Crystal & Symmetry & Functional & Conventional cell volume (hexagonal axes) [Å³] & Number of formula units Z \\
\hline
ZrTiPd₂Si₂ & R3m, no. 160 & LAK & 328.9 & 3 \\